With r2SCAN, we obtain for NiFeN [P4/mmm] (remark: metallic, and in good metals electrons carry most of the heat) a Pugh ratio (K/G) of 2.15, a longitudinal wave velocity of 6.65 km/s, a transverse sound velocity of 3.56 km/s, a mean sound velocity v_m of 3.98 km/s, a θ_Debye of 555 K and a κ_L,min of 1.7 W/m·K.
Calculations on tetragonal YTiSb [P4/nmm] with r2SCAN yield a Sb 5p PDOS per atom integrated over occupied states of 3.8 and an occupied Sb 5p band centre relative to E_F of -3.47 eV.
With r2SCAN, we obtain for monoclinic PtGa2Al8 [C2/m] a V_zz(Ga) of 4.76 ×10²¹ V/m², an asymmetry parameter of the electric field gradient at Ga of 0.02, a Ga NQCC (absolute value) of 19.7 MHz and a maximum gallium nuclear quadrupole resonance (NQR) frequency of 9.83 MHz.
Calculations on monoclinic TlFeF4 [C2/c] with r²SCAN+U yield a magnetic moment of 0.00 μB per atom.
Calculations on monoclinic H3PO4 [Cm] with r²SCAN+D4 yield a CBM effective mass of 0.50 mₑ.
With r2SCAN, we obtain for triclinic K4InO3 [P-1] a CBM effective mass of 0.77 mₑ.
With r²SCAN+rVV10, we obtain for orthorhombic Ag2HgSnSe4 [Pmn21] a N(E_F) including spin-orbit coupling of 0.002 per eV per atom.
Calculations on conduction-band electrons in cubic HfFeIrAl [F-43m] with HSE06 with spin–orbit coupling yield a largest ratio of power factor to scattering time at 300 K of 47 ×10¹⁰ W/(m K² s), a largest ratio of power factor to scattering time at 600 K of 90 ×10¹⁰ W/(m K² s) and a largest ratio of power factor to scattering time at 900 K of 120 ×10¹⁰ W/(m K² s).